Calculated properties

GGA-PBEsol run on Ba5SSeTe3 in Cm finished: unit-cell volume = 765.5 Å³, number of formula units Z = 2, volume per atom = 38.27 Å³
r2SCAN+rVV10 run on magnesium tungsten phosphide Mg3WP4 in Pca2_1 finished: unit-cell volume = 553.0 Å³, number of atoms in the cell = 32, volume per atom = 17.28 Å³
HSE03 run on cadmium nitride Cd2N in Pbcn finished: unit-cell volume (12 atoms) = 205.2 Å³, volume per atom = 17.10 Å³
GGA-PBEsol run on cesium tin arsenide CsSn4As3 in P4/mmm finished: unit-cell volume = 257.2 Å³, number of formula units Z = 1, volume per atom = 32.15 Å³
PET-OMAD-S (machine-learned potential) run on barium magnesium copper antimonide Ba2MgCu3Sb4 in P-4m2 finished: unit-cell volume (10 atoms) = 240.2 Å³
GGA-PBE run on GeSi in P-3m1 finished: unit-cell volume = 176.6 Å³, number of atoms in the cell = 8
GGA-PBEsol run on Ta-Al compound TaAl in Pm-3m finished: unit-cell volume (Z = 1) = 32.74 Å³
r2SCAN+rVV10 run on C16H24CaN6O10S4 in P-1 finished: unit-cell volume (61 atoms) = 617.3 Å³
WC run on rubidium gold bromide Rb2AuBr in P4/mmm finished: unit-cell volume = 134.0 Å³, number of atoms in the cell = 4
r²SCAN run on yttrium magnesium oxide Y2Mg2O5 in R32 finished: unit-cell volume (hexagonal axes, 189 atoms) = 2419 Å³, volume per atom = 12.80 Å³
PET-OMat-S (machine-learned potential) run on Hg2S3Te2Zn3 in Cm finished: unit-cell volume = 524.6 Å³, number of atoms in the cell = 20
r²SCAN run on BCuS2 in I-42d finished: unit-cell volume (16 atoms) = 224.8 Å³